Simulation summary

DFT (r2SCAN) run on orthorhombic TiNbMn₂Si₂ [No. 31] finished: unit-cell volume (12 atoms) = 168.6 Å³
PET-OMat-S (machine-learned potential) run on trigonal Mn₃Co₆Ga₂Sb [No. 164] finished: conventional cell volume (Z = 1) = 147.1 Å³, volume per atom = 12.26 Å³
DFT (r2SCAN) run on orthorhombic FePd₅ [No. 65] finished: unit-cell volume = 174.8 Å³, number of atoms in the cell = 12, volume per atom = 14.57 Å³
DFT (r2SCAN) run on trigonal ScAl₂Si₂ [No. 164] finished: volume of the conventional unit cell = 92.22 Å³, number of atoms in the cell = 5
MACE-MPA-0 (machine-learned potential) run on tetragonal LaBi₂O₄I [No. 123] finished: unit cell volume (Z = 1) = 159.5 Å³
r2SCAN+rVV10 run on monoclinic Sr₄Ca₂Se₃Cl₆ [No. 12] finished: unit-cell volume = 841.5 Å³, number of formula units Z = 2
DFT (r2SCAN) run on cubic zinc arsenide [No. 206] finished: volume of the unit cell = 1627 Å³, number of atoms in the cell = 80
PET-OMat-S (machine-learned potential) run on tetragonal LaNi₂P₂ [No. 139] finished: conventional cell volume (Z = 2) = 155.7 Å³, volume per atom = 15.57 Å³